Simulation summary

- Na₃PdH₅ (P4/mbm, tetragonal): hybrid DFT (HSE06) theoretical energy band gap 3.42 eV
- Ag₄GeO₄ (P4₂/n, tetragonal): hybrid DFT (HSE06) theoretical energy band gap 1.50 eV
- CdSnBi₂ (I4̄2d, tetragonal): r²SCAN+rVV10 theoretical energy band gap 0.00 eV
- CsNaB₂Br₈ (P3̄, trigonal): r²SCAN+rVV10 theoretical energy band gap 5.17 eV